Calculated properties

We ran DFT (r2SCAN) on Ac(CN2)Cl (P2_1/m) and found that its quadrupole coupling size (Cl) is 3.96 MHz and its highest NQR line (Cl) is 2.20 MHz. When AuSeO3 (P-1) is calculated with r²SCAN+rVV10, the field gradient Vzz (Se) is -36.0 ×10²¹ V/m² and the field gradient's asymmetry (Se) is 0.05. When Hf2As (hafnium arsenide) (Pnma) is calculated with DFT (r2SCAN), the states at Fermi level with spin-orbit coupling is 0.50 per eV per atom. When intermetallic Sc4RhIr3 (I4/mmm) is calculated with DFT (r2SCAN), the shear modulus is 72.2 GPa, the Young's modulus is 190 GPa, the Poisson ratio is 0.32, the density is 10.8 g/cm³, the hydrostatic bulk modulus is 173 GPa and the universal anisotropy index is 0.09. When Mg5Zn (Cm) is calculated with DFT (r2SCAN), the states at the Fermi level is 0.33 per eV per atom. When CsC2N7O6 (P-1) is calculated with DFT (r2SCAN), the bulk over shear modulus is 2.01, the longitudinal sound speed is 2.47 km/s, the transverse sound speed is 1.35 km/s, the mean sound speed is 1.51 km/s, the Debye temperature is 183 K and the minimum lattice thermal conductivity is 0.48 W/(m K). We ran DFT (r2SCAN) on intermetallic ScTi4Co5 (P4/mmm) and found that its net moment is 0.4 μB per atom. We ran DFT (r2SCAN) on intermetallic Cu3Ag (Pmmm) and found that its plasma frequency is 8.49 eV, its rms Fermi velocity is 11.5 ×10⁵ m/s, its resistivity times mean free path is 8.06 ×10⁻¹⁶ Ω m², its lowest plasma frequency is 8.24 eV, its highest plasma frequency is 8.69 eV and its resistivity times mean free path along best axis is 7.76 ×10⁻¹⁶ Ω m². We ran r²SCAN + SOC on negative charge carriers (e⁻) in MgGa2SiAs4 (I-42m) and found that its highest power factor over relaxation time (300 K) is 4.7 ×10¹⁰ W/(m K² s), its highest power factor over relaxation time (600 K) is 16 ×10¹⁰ W/(m K² s) and its highest power factor over relaxation time (900 K) is 40 ×10¹⁰ W/(m K² s). When intermetallic MnCu5 (C2/m) is calculated with DFT (r2SCAN), the net moment is 0.7 μB per atom. When intermetallic Ti2V3Mn (R-3m) is calculated with HISS, the lowest optical phonon at the zone centre (negative if imaginary) is 177.1 cm⁻¹. When S on O's site next to S on O's site in alpha-quartz SiO2 (P3221) is calculated with hybrid DFT (HSE06), the net spin moment (charge +2) is 0 μB, the net spin moment (charge +1) is 1 μB and the net spin moment (charge 0) is 0 μB. When the rhombohedral KPrO2(10-14)/orthorhombic Si2CN4(100) interface is calculated with r²SCAN+rVV10 with HSE06 band edges (remark: 4f levels left out), the valence offset (film less substrate) is 0.357 eV and the conduction offset (film less substrate) is -0.387 eV. We ran DFT (r2SCAN) on Y2Sc2O (yttrium scandium oxide) (P4/mmm) and found that its density is 4.31 g/cm³, its energy above competing phases is 82 meV/atom, its cohesive energy is 5.04 eV/atom and its states at Fermi level is 1.04 per eV per atom. We ran r²SCAN+rVV10 with HSE06 band edges on a cubic V3Sb(110)/orthorhombic Sb2Se3(100) Schottky contact (remark: this method failed a lab check: a barrier's change between two metals on one substrate) and found that its electron barrier is 0.69 eV and its hole barrier is 0.65 eV. We ran DFT (r2SCAN) on Mg3MoH6 (R-3) and found that its energy above hull is 62 meV/atom, its cohesive energy is 2.65 eV/atom and its density is 3.06 g/cm³. We ran r²SCAN+rVV10 on Nb2NiSe2S4 (C2/m) (evaluated at temperature T = 300 K) and found that its frequency below which heat is carried in 100 nm grains (50%) is 72 cm-1 and its frequency below which heat is carried in 100 nm grains (90%) is 171 cm-1. We ran r²SCAN+rVV10 on electron self-trapping in Ga4GeSb2Te (I-42m) (remark: no self-trapped carrier was found) and found that its trapping energy is 0.00 eV. When intermetallic Ca2PtZn3 (P6_3/mmc) is calculated with DFT (r2SCAN), the field gradient Vzz (Ca) is 0.91 ×10²¹ V/m², the field gradient's asymmetry (Ca) is 0.00, the quadrupole coupling size (Ca) is 0.900 MHz, the highest NQR line (Ca) is 0.193 MHz, the field gradient Vzz (Zn) is 3.03 ×10²¹ V/m² and the field gradient's asymmetry (Zn) is 0.92. When Rb4CaBr6 (R-3c) is calculated with r²SCAN+rVV10, the electron mass (in the ab plane) is 0.40 m_e and the electron mass (along c) is 0.36 m_e. We ran DFT (r2SCAN) on intermetallic LiVPt6 (P4/mmm) and found that its nearest neighbours (Pt–Pt) is 2.72 Å, its nearest neighbours (V–Pt) is 2.72 Å and its nearest neighbours (Li–Pt) is 2.74 Å. We ran DFT (r2SCAN) on interstitial B in Zr3NiAs2 (Pnma) and found that its binding energy of one added B atom is -0.55 eV, its volume that one added B atom takes up is 8.8 Å³ and its change of the cell's net moment with one B atom added is 0.00 μB. We ran DFT (r2SCAN) on Zr8C2N3 (C2/m) and found that its states at the Fermi level per eV per atom of its element (Zr 4d) is 0.63, its states at the Fermi level per eV per atom of its element (C 2p) is 0.15 and its states at the Fermi level per eV per atom of its element (N 2p) is 0.090. When MoReIrGe (molybdenum rhenium iridium germanide) (F-43m) is calculated with OFR2, the volume is 15 Å³ per atom. We ran hybrid DFT (HSE06) on C18H24CuN2O16S2 (P-1) and found that its calculated band gap is 4.2 eV. We ran r²SCAN+rVV10 on LaPd3Se4 (Pm-3n) and found that its elongation of the equilibrium shape is 1, its flatness of the equilibrium shape is 1, its mean surface energy of the equilibrium shape is 0.859 J/m², its formation energy of a 5 nm particle is -0.840 eV per atom and its sphericity of the equilibrium shape is 0.96. When neutral antisite magnesium on the platinum sublattice (site 3 of 5) in Mg3Pt12Ge (magnesium platinum germanide) (P4/mmm) (32 atoms/cell) is calculated with r²SCAN+D3(BJ)-ATM, the density of states within about 0.4 eV of the Fermi level is 0.602 states/eV per atom. We ran DFT (PBEsol) on CsKPbF6 (cesium potassium lead fluoride) (P3m1) and found that its mean electronic relative permittivity is 2.395, its long-wavelength refractive index (mean over directions) is 1.548 and its birefringence (extraordinary less ordinary index) is -0.023. When non-crystalline Ge-Te-Se-Sb (28 at.% Te, 25 at.% Se and 19 at.% Sb, balance Ge) is calculated with r²SCAN+rVV10 (remark: a learned potential made the glass), the mean Born charge (Ge) is 2.19 e, the mean Born charge (Sb) is 2.66 e, the mean Born charge (Se) is -2.31 e and the mean Born charge (Te) is -1.98 e. When intermetallic La2IrPd3Ga4 (P-4m2) is calculated with DFT (r2SCAN), the elastic constant (C11) is 156 GPa, the elastic constant (C12) is 81.7 GPa, the elastic constant (C13) is 104 GPa, the elastic constant (C33) is 146 GPa, the elastic constant (C44) is 38.6 GPa and the elastic constant (C66) is 15.7 GPa. When Ba2AgUO6 (barium silver uranium oxide) (C2/m) is calculated with r²SCAN shifted to the HSE06 gap, the refractive index at 589 nm (along b) is 0.78, the refractive index at 589 nm (along c) is 1.40 and the refractive index at 589 nm (perpendicular to the bc plane) is 2.15. We ran HSE06+D3 on SiH (R-3m) and found that its calculated band gap is 2.9 eV.